Calculated properties

| Formula | Symmetry | Functional | Remark | Result |
|---|---|---|---|---|
| cubic AuInZr | F$\bar{4}$3m, no. 216 | r²SCAN | - | unit-cell volume 270.8 Å³; number of atoms in the cell 12 |
| HfAuGa | F-43m | GGA-PBEsol | - | unit cell volume 238.1 Å³; number of atoms in the cell 12 |
| cubic CuGaRhTi | F$\bar{4}$3m, no. 216 | HSE | - | cell volume V (16 atoms) 221.4 Å³ |
| orthorhombic N$_{2}$Ti$_{3}$Zr | Amm2, no. 38 | r²SCAN | - | volume of the conventional unit cell 158.8 Å³; number of formula units Z 2; volume per atom 13.23 Å³ |
| cubic CTi$_{2}$ | - | r²SCAN | - | volume of the unit cell 640.8 Å³; number of formula units Z 16; volume per atom 13.35 Å³ |
| In3GaAl2As6 | P-4m2 | GGA-PBEsol | - | unit cell volume 304.6 Å³; number of formula units Z 1 |
| δ-H$_{2}$Ti | Fm$\bar{3}$m, no. 225 | BLYP | - | conventional cell volume (Z = 4) 89.57 Å³ |
| orthorhombic B$_{2}$O$_{6}$RbSb | Pmn2$_{1}$, no. 31 | r²SCAN | - | cell volume (20 atoms) 267.0 Å³ |
| RbPu2Br5 | I4/mcm | r2SCAN+U | - | volume of the conventional unit cell (32 atoms) 1039 Å³; volume per atom 32.46 Å³ |
| orthorhombic AlIn$_{3}$Sb$_{4}$ | Pmm2, no. 25 | PET-OMat-S (machine-learned potential) | - | cell volume 278.7 Å³; number of formula units Z 1 |
| orthorhombic Ba$_{2}$PdSr | Pnma, no. 62 | r²SCAN | - | volume of the unit cell 703.0 Å³; number of formula units Z 4 |
| monoclinic Cu$_{2}$F$_{6}$Sn | C2/m, no. 12 | r²SCAN | - | conventional cell volume 239.9 Å³; number of formula units Z 2 |
| trigonal CSi | P3m1, no. 156 | LDA | - | conventional cell volume 101.8 Å³; number of atoms in the cell 10 |
| tetragonal O$_{8}$ScV$_{2}$Y | I$\bar{4}$, no. 82 | PET-OMAD-S (machine-learned potential) | - | volume of the unit cell 262.4 Å³; number of formula units Z 2 |
| CaRh2Si2 | I4/mmm | r²SCAN | - | volume of the unit cell 166.0 Å³; number of formula units Z 2 |
| orthorhombic MnNiO$_{8}$Sb$_{2}$ | Cmmm, no. 65 | GGA-PBEsol | - | cell volume V 255.7 Å³; number of atoms in the cell 24 |
| HfPd2 | P6/mmm | HSE | - | volume of the conventional unit cell 51.19 Å³; number of atoms in the cell 3 |
| hexagonal H$_{3}$IS | P6$_{3}$mc, no. 186 | r2SCAN+D4 | - | unit cell volume (10 atoms) 200.8 Å³ |
| ilmenite-type O$_{3}$SnZn | R$\bar{3}$, no. 148 | rigid-ion Morse (force field) | - | cell volume V (hexagonal axes, Z = 6) 336.6 Å³ |
| hexagonal STeW | P$\bar{6}$m2, no. 187 | PET-OMat-S+D3(BJ) (machine-learned potential) | - | unit-cell volume (Z = 2) 124.1 Å³ |
| monoclinic Cs$_{3}$CuFeO$_{4}$ | C2/c, no. 15 | r²SCAN | - | unit cell volume (Z = 4) 744.8 Å³; volume per atom 20.69 Å³ |
| tetragonal Ba$_{2}$MnO$_{6}$Ti | P4/mmm, no. 123 | MACE-MPA-0 (machine-learned potential) | not the ground state | cell volume (Z = 1) 129.7 Å³ |
| C15 NdPt$_{2}$ | - | revPBE+D3 | - | conventional cell volume (Z = 8) 453.8 Å³ |
| hexagonal C$_{3}$NSc$_{5}$ | P6$_{3}$mc, no. 186 | PET-MAD-S 1.6+D3(BJ) (machine-learned potential) | - | unit cell volume (Z = 2) 276.8 Å³; volume per atom 15.38 Å³ |
| orthorhombic ordered LaTa$_{0.5}$Nb$_{1.5}$Ru$_{2}$ | C222, no. 21 | HSEsol+SOC | - | volume of the conventional unit cell (20 atoms) 403.2 Å³ |
| Mg3ZnO4 | P4/mmm | SevenNet-l3i5 (machine-learned potential) | - | cell volume V 78.34 Å³; number of formula units Z 1 |
| GdY3V4O16 | C222 | PBE+U | - | cell volume V (Z = 2) 666.7 Å³ |
| cubic CoFe$_{7}$ | Im$\bar{3}$m, no. 229 | r²SCAN | - | unit cell volume (16 atoms) 184.6 Å³ |
| orthorhombic GeSr | Pnma, no. 62 | r²SCAN | - | unit-cell volume (8 atoms) 229.1 Å³ |
| sinoite (N$_{2}$OSi$_{2}$) | - | PBEsol+D3(BJ) | - | unit cell volume 235.0 Å³; number of formula units Z 4 |
| m-O$_{2}$Zr | - | rigid-ion Morse (force field) | - | unit-cell volume 141.6 Å³; number of formula units Z 4; volume per atom 11.80 Å³ |
| tetragonal Lu$_{2}$N$_{2}$Pt | I4/mmm, no. 139 | r²SCAN | - | conventional cell volume 139.6 Å³; number of formula units Z 2 |